Formula, Symmetry, Functional, Remark, Long-wavelength LO phonon frequency ωLO [cm⁻¹]
B1 lanthanum monosulfide, -, r²SCANh, "the same as its TO mode, since it is a metal in this method", 262
trigonal lithium hexafluorozirconate, -, HSE06+D3, the highest of several in any direction, 645
Bi2Mo2O9, P21/c, r²SCAN+D3, D3 may have made this false; the highest of several in any direction, 926